Calculated properties

At the r2SCAN level, Sr3Pd6In2 (Im-3m) shows a formation energy of -0.7 eV/atom.
According to r2SCAN, CaPdSn4 (Cmmm) has a width of hyperbolic range of 0.00 eV and a mean interband ε2 from 800 to 2500 nm of 42.
According to r2SCAN, B2 TiZn has a volume of 15 Å³/atom.
According to r2SCAN, Ba2ZnGa3 (Cm) has an absorption of a small sphere in water (400 to 700 nm) of 11 μm²/μm³ and an absorption of a small sphere in water (700 to 1350 nm) of 4.0 μm²/μm³.
At the r2SCAN level, Y2NiGe6 (Amm2) shows a resistivity times mean free path along worst axis of 61.5 ×10⁻¹⁶ Ω m².
At the r2SCAN level, Fe8Co2Si (C2/m) shows a bulk modulus of 181 GPa.
At the LDA level, Na2LiTlI4 (Cmmm) (+1% (010) biaxial strain, out-of-plane dimension fixed) shows a computed band gap of 2.5 eV.
At the LDA level, a two-dimensional structure of CaSb2F12 (P-1) (number of layers: 1) shows a cleavage energy of 0.3 J/m2.
At the r2SCAN level, BaBr2·2H2O (C2/c) shows an electronic permittivity of 3.01, an ionic permittivity of 5.55, a refractive index of 1.73, a birefringence of 0.031, a reflectance below the gap of 0.072 and an electronic polarisability of 13.8 Å³ per formula unit. Experimentally, it has a refractive index of 1.7266 (monoclinic).
At the r2SCAN level, Ba2Rh3AuSn4 (P-4m2) shows a formation energy of -0.6 eV/atom.
At the r²SCAN+rVV10 level, CsKB2Br8 (P-3) shows a formation energy of -1.1 eV/atom.
According to r2SCAN, Ba2Pt3AuZn4 (P-4m2) has an absorption of a small sphere in water (400 to 700 nm) of 23 μm²/μm³ and an absorption of a small sphere in water (700 to 1350 nm) of 5.0 μm²/μm³.
According to r2SCAN, LaAgAl2Si (I4mm) has a field gradient Vzz (Al) of 1.88 ×10²¹ V/m², a field gradient's asymmetry (Al) of 0.68, a quadrupole coupling size (Al) of 6.67 MHz, a highest NQR line (Al) of 1.86 MHz, a field gradient Vzz (Si) of -0.46 ×10²¹ V/m² and a field gradient's asymmetry (Si) of 0.00.
According to HSE06, a substitutional Te impurity at the In site in amorphous indium-gallium-zinc-oxygen (14.3 at.% In, 14.3 at.% Ga, 14.3 at.% Zn and 57.1 at.% O) (remark: this method failed its lab check; a learned potential made the glass) has a standard deviation over sites of the transition level above valence band (+3/+2) of 0.42 eV, a standard deviation over sites of the transition level above valence band (+2/+1) of 0.30 eV and a standard deviation over sites of the transition level above valence band (+3/+1) of 0.34 eV.
According to r2SCAN, PdBe12 (I4/mmm) has a nearest neighbours (Be–Be) of 2.09 Å and a nearest neighbours (Pd–Be) of 2.53 Å.
According to r2SCAN, Zr6NiAl2 (P-62m) has a shear modulus of 56.1 GPa, a Young's modulus of 144 GPa, a Poisson ratio of 0.28, a density of 6.00 g/cm³, a hydrostatic bulk modulus of 109 GPa and a universal anisotropy index of 0.02.
According to r²SCAN+rVV10, amorphous Hf57Al28Ba15 oxide (remark: a learned potential made the glass) has a density of 7.221 g/cm³, a Young's modulus of 119.949 GPa, a mean coordination of the cations of 5.991, a mean bond length of 2.184 Å and a formation energy of -3.550 eV/atom.
According to HSE06+D3, Pb7O4(BO3)Br3 (C2/c) has a formation energy of -1.3 eV/atom.
At the RPA+ on r²SCAN's orbitals level, K migration by the vacancy mechanism in KBr (rock-salt, charge -1) shows a migration barrier (one hop, over the shortest distance, 4.67 Å) of 0.68 eV.
According to r2SCAN, Hf6Ga2Al (P-62m) has a permittivity at 633 nm (ε1) of 3.2 and a permittivity at 633 nm (ε2) of 20.
At the r²SCAN+rVV10 with HSE06 band edges level, substitutional Si on the Ga site (Si_Ga) in Ga2TeS2 (I41md) (remark: further charges may be stable) shows a transition level above valence band (+1/-1) of 2.24 eV and a transition level below conduction band (+1/-1) of 0.78 eV.
At the r2SCAN level, Ti6AsN4 (Cmcm) shows a resistivity times mean free path along worst axis of 21.9 ×10⁻¹⁶ Ω m².
At the r²SCAN+U level, ZnIn2CrF6 (I4/mmm) shows a Curie temperature of 1.8 K, a mean field temperature of 2.7 K, a Curie Weiss temperature of 2.7 K, a magnon bandwidth of 0.61 meV, a spin wave stiffness of 1.2 meV Å² and an exchange stiffness of 0.01 pJ/m.
According to r2SCAN, Ce2PuN4 (Pbam) has a mean Bader basin volume (Ce) of 17.0 Å³, a mean Bader basin volume (Pu) of 16.3 Å³ and a mean Bader basin volume (N) of 14.0 Å³.
According to optPBE-vdW, Mg2MnSe3 (Imm2) (remark: not the ground state; doubtful: it includes the strain energy of another functional's geometry) has a formation energy of -1.0 eV/atom.
At the r2SCAN level, SrYbZn2O2S2 (P3m1) shows a reflectance (450 nm) of 15 %, a reflectance (550 nm) of 13 %, a reflectance (633 nm) of 17 % and a reflectance (650 nm) of 17 %.
According to HSE06+SOC, electron carriers in Ba2ZnBiP (P21/m) has a Seebeck coefficient at 600 K (doping 1e+18 per cm³) of -619 μV/K, a Seebeck coefficient at 600 K (doping 1e+19 per cm³) of -462 μV/K, a Seebeck coefficient at 600 K (doping 1e+20 per cm³) of -268 μV/K and a Seebeck coefficient at 600 K (doping 1e+21 per cm³) of -94 μV/K.
At the r²SCAN+rVV10 level, palladium monotelluride (10-10) on CuBS2 (110) (remark: this method failed a lab check: work of separation) shows a work of separation of 0.37 J/m².
According to r2SCAN, Cu2InGa3 (P-4m2) has a resistivity times mean free path along worst axis of 9.36 ×10⁻¹⁶ Ω m².
According to r2SCAN, Ti3WMo2B4 (Amm2) has a states at the Fermi level per eV per atom of its element (Ti 3d) of 0.53, a states at the Fermi level per eV per atom of its element (W 5d) of 0.37, a states at the Fermi level per eV per atom of its element (Mo 4d) of 0.39 and a states at the Fermi level per eV per atom of its element (B 2p) of 0.091.
At the r2SCAN level, Ba3MoO6 (R-3) shows a mean Bader basin volume (Ba) of 25.8 Å³, a mean Bader basin volume (Mo) of 8.6 Å³ and a mean Bader basin volume (O) of 16.3 Å³.
According to r2SCAN, KIn2TaSe4 (I-42m) has a mean electronic relative permittivity of 6.804 and a long-wavelength refractive index (mean over directions) of 2.608.